Compound; Symmetry; Case; Method; Remark; Result
Tl4CdPu3O12; Im-3m; -; r²SCAN+U; -; "mean Bader charge (Tl) 0.79 e; mean Bader charge (Cd) 1.41 e; mean Bader charge (Pu) 2.69 e; mean Bader charge (O) -1.05 e"
Y2MgRh5B2; P4/mbm; -; r2SCAN meta-GGA; -; states at the Fermi level 0.38 per eV per atom
Cu2Al2SeS3; C2; -; r2SCAN meta-GGA; -; net moment 0.00 μB/atom
WCr2PtN; P4/mmm; -; WC; doubtful: it includes the strain energy of another functional's geometry; energy of formation -0.42 eV/atom
InSeO3F; P-1; -; MS-B86bl; -; "hole mass (harmonic mean over directions) 2.754 m_e; median energy of the optical transitions 8.738 eV"
BiIrSe; P213; Bi vacancy (VBi); r²SCAN with HSE06 band edges; -; "transition level above valence band (+1/0) 0.59 eV; transition level below conduction band (+1/0) 0.59 eV; transition level above valence band (0/-1) 0.95 eV; transition level below conduction band (0/-1) 0.22 eV"
Li6Np2O7; P-1; -; r²SCAN+U; -; largest spin moment within a sphere 2.54 μB
Sc3Zr2NbN6; C2/m; -; HSE06 hybrid DFT; -; theoretical band gap 0.00 eV
Ba2SrIn4O9; R32; -; SevenNet-l3i5 (machine-learned potential); doubtful: the cell and its end members may not have kept one structure; energy of mixing from Ba3In4O9 and Sr3In4O9 in the R32 structure 13.29 meV/atom
zircon-structured ZrSiO4(101)–Ru(0001) interface; -; -; r²SCAN+rVV10; -; spacing 2.20 Å
Ca6Sn2O; Fm-3m; -; r2SCAN meta-GGA; -; "energy above hull 30 meV/atom; cohesive energy 3.66 eV/atom; density 3.45 g/cm³; formation energy with spin-orbit coupling -1.230 eV/atom"
Mn2CoIn; F-43m; +3.6% biaxial strain in the (001) plane; DFT (PBEsol); doubtful; "density of states within about 0.2 eV of the Fermi level 0.725 states/eV per atom; mean Fermi velocity 2.081 10⁵ m/s; spin polarisation near the Fermi level -7.23 %; largest spin moment on one atom 3.190 μB; magnetocrystalline anisotropy (positive for an easy axis) -0.053 meV/atom; magnetocrystalline anisotropy per volume (positive for an easy axis) -0.626 MJ/m³"
NaGaH3BP2O10; C2/c; (10-1) surface, ending in half a plane of O over P, HO, O, half a plane of O and O, from the bulk band edges; r2SCAN meta-GGA; -; surface electron affinity 4.29 eV
CoRh3Sb4; Pm; -; r2SCAN meta-GGA; -; sizes of spin moments (with spin-orbit coupling, Co) 0.96 μB
CaMn2Bi2; P-3m1; -; r²SCAN+rVV10; -; "bulk over shear modulus 1.84; longitudinal sound speed 3.32 km/s; transverse sound speed 1.86 km/s; mean sound speed 2.07 km/s; Debye temperature 204 K; minimum lattice thermal conductivity 0.43 W/(m K)"
Y2Se2S; C2/m; -; r²SCAN+rVV10; -; "mean Bader charge (Y) 1.98 e; mean Bader charge (Se) -1.34 e; mean Bader charge (S) -1.29 e"
Ca2Pd5Cu5; Pmmm; -; r2SCAN meta-GGA; -; "density 7.95 g/cm³; energy above competing phases 16 meV/atom; cohesive energy 4.05 eV/atom; states at Fermi level 0.32 per eV per atom"
Sr2Zr3O8; C2/m; at 4 GPa; rigid-ion Morse (force field); -; volume 15.3 Å³/atom
Sn4SbAs2; Ama2; -; PET-OMat-S (machine-learned potential); -; volume 31.8 Å³/atom
ordered RuSn0.5Ge0.5; P4/mmm; -; r2SCAN meta-GGA; -; "plasma frequency 4.82 eV; rms Fermi velocity 8.17 ×10⁵ m/s; resistivity times mean free path 18.7 ×10⁻¹⁶ Ω m²; lowest plasma frequency 4.53 eV; highest plasma frequency 4.96 eV; resistivity times mean free path along best axis 17.8 ×10⁻¹⁶ Ω m²"
CaPdAl2; Cmcm; -; r2SCAN meta-GGA; -; resistivity times mean free path along worst axis 19.8 ×10⁻¹⁶ Ω m²
distrontium nitride (Sr2N); R-3m; -; r²SCAN+rVV10; -; net moment 0.00 μB/atom
NiPdTe4; P2/m; -; r²SCAN+rVV10; -; states at the Fermi level 0.48 per eV per atom
CaNi4Sn2; I4/mcm; ion: C, by: interstitial, directions: 1; a learned potential (on structures that it relaxed and DFT didn't); -; migration barrier for interstitial C along the easiest path, by a learned potential 0.61 eV